* SrBePH [No. 156], with the lattice vectors of CaBePH: r2SCAN computed minimum vertical band gap 2.742 eV